DFT results

Calculations on La$_{2}$Os$_{2}$Br (space group P$\bar{6}$m2, no. 187) with r²SCAN yield a volume of the conventional unit cell of 138.4 Å³ and a number of atoms in the cell of 5. With r²SCAN, we obtain for YHfIr$_{2}$ (space group P4/mmm, no. 123) a conventional cell volume of 74.59 Å³, a number of formula units Z of 1 and a volume per atom of 18.65 Å³.